With r2SCAN, we obtain for CrMoCN (P-6m2) a density of states within about 0.4 eV of the Fermi level of 0.400 states/eV per atom. Calculations on Cu2MnCl4 (I-4) with r²SCAN+U yield a largest atomic moment of 4.34 μB, a magnetisation of 0.00 T and a lead of parallel spins over the best other order of -1 meV per magnetic atom. With GW (G0W0 from PBE), we obtain for silicon(IV) oxide (I41/amd) a theoretical band gap of 8.97 eV. In experiments on SiO2 (phase not stated), the band gap is 9.0 eV (indirect). With r2SCAN, we obtain for PaRu3C (Pm-3m) a volume of 14.3 Å³/atom. Calculations on Mn3SbO6 (R3) with r²SCAN+U yield a net magnetic moment of 0.40 μB/atom. Calculations on Pb2CdTeO6 (R-3) with r²SCAN+rVV10 yield a net magnetic moment of 0.00 μB/atom. With r2SCAN, we obtain for SrPdB2O5 (C2) a volume of 12.6 Å³/atom. With r2SCAN, we obtain for Pt2CuGe (I4/mmm) a formation energy of -0.26 eV/atom. With DD-r²SCANH with spin-orbit coupling, we obtain for strontium orthoborate (R-3c) a theoretical band gap of 8.15 eV. With Boltzmann equation in PET-MAD, on a structure that the potential relaxed and DFT didn't, we obtain for La2HgS2Br4 (C2/m) (temperature: 300) a mean lattice thermal conductivity at 300 K by the Boltzmann equation in a learned potential of 1.65 W/(m K), a lattice thermal conductivity in its best direction at 300 K by the Boltzmann equation in a learned potential of 2.25 W/(m K), a lattice thermal conductivity in its worst direction at 300 K by the Boltzmann equation in a learned potential of 1.23 W/(m K), a ratio of the best direction's lattice thermal conductivity to the worst's at 300 K by the Boltzmann equation in a learned potential of 1.83, a mean lattice thermal conductivity with one isotope of each element at 300 K by the Boltzmann equation in a learned potential of 1.66 W/(m K) and a mean width of the phonons, as a share of their frequency, at 300 K by the Boltzmann equation in a learned potential of 2.5 %. With MACE-MPA-0 (machine-learned potential), we obtain for GaBAsSb (R3m) a lowest optical phonon at the zone centre (negative if imaginary) of 71.59 cm⁻¹. With LDA, we obtain for zinc-blende SiGe (F-43m) (-0.8% biaxial strain in the (001) plane) a theoretical band gap of 0.45 eV. As measured, Si0.5Ge0.5 (alloy, amorphous) has an optical gap of 1.45 eV (film, hydrogenated a-Si,Ge:H, about 50 at.% Ge, glow discharge, Tauc plot).